Computed values

When Ag2CuAsSe4 (I-4) is calculated with PBEsol, the cell volume (16 atoms) is 378.1 Å³ and the volume per atom is 23.63 Å³. When C8H11N5O3 (P-1) is calculated with r²SCAN+rVV10, the unit cell volume is 459.0 Å³, the number of formula units Z is 2 and the volume per atom is 8.500 Å³. We ran PBE on ZrSi5C6 (P31m) and found that its unit cell volume (12 atoms) is 136.0 Å³. When Ga2TeS (P-3m1) is calculated with CHGNet 0.3.0+D3(BJ) (machine-learned potential), the unit cell volume is 194.6 Å³, the number of formula units Z is 2 and the volume per atom is 24.32 Å³. When Mo (Im-3m) is calculated with rev-vdW-DF2, the unit-cell volume is 31.20 Å³ and the number of atoms in the cell is 2. We ran PBEsol on In3Au2Sb5 (C2/m) and found that its unit cell volume is 509.6 Å³, its number of atoms in the cell is 20 and its volume per atom is 25.48 Å³. When BaSnBi2 (Cmcm) is calculated with MACE-MPA-0 (machine-learned potential), the unit-cell volume (16 atoms) is 576.0 Å³. We ran PBEsol on ZB gallium arsenide and found that its unit cell volume (Z = 4) is 184.2 Å³.